## CaCo3O13P3 (space group No. 11)
DFT-HSE06 results
calculated minimum direct energy gap: 2.32 eV

## BiYBa2O6 (space group No. 12)
DFT-HSE06 results
calculated minimum direct energy gap: 3.93 eV
density ρ: 7.07 g cm⁻³
energy relative to competing phases: -80 meV/atom